First-principles data

- Ba4Nb2TeO12 (R3m), K on Ba's site, site 3a at 0 0 0.15: r2SCAN with HSE06 band edges (remark: further charges may be stable) photoluminescence linewidth at 300 K for recombination of a conduction-band electron with the defect in charge state 0 0.65 eV
- LaMgBePN4 (P31): an estimate of Ce³⁺'s light (r2SCAN+U ΔSCF and a learned potential's force constants, scaled to measurement) predicted energy of the 5d–4f luminescence of Ce³⁺ 1.94 eV
- orthorhombic perovskite SrRuO₃(100) on a cubic Cu₃TaSe₄(110) substrate: r2SCAN+rVV10 shortest distance across the interface 1.90 angstrom, dipole potential step across the interface -1.70 eV
- La₂Co₂Ga (R-3m): DFT-HSE06 N(E) within ~0.2 eV of EF 0.886 states/eV per atom
- LaSbS3 (P21/c): DD-RSH-CAM with spin-orbit coupling calculated difference between the lowest direct and fundamental band gaps (E_dir − Eg) in DD-RSH-CAM 0.29 eV
- PdTl₂Cl₆ (Fm-3m), (111) surface plane, 11.2 Å film: optB88-vdW surface energy σ 0.22 J/m^2
- Nb₆Cr₂Sn (Imm2), +1.5% biaxial strain in the (001) plane: DFT-r2SCAN largest Nb–ligand distance in the first coordination shell 3.392 angstrom, lattice strain perpendicular to the (001) planes -1.431 %
- MgPd₄ (I4/m): DFT-r2SCAN palladium 4d occupation number per atom 9.4, barycentre of the filled part of the Pd 4d band referenced to the Fermi energy -2.42 eV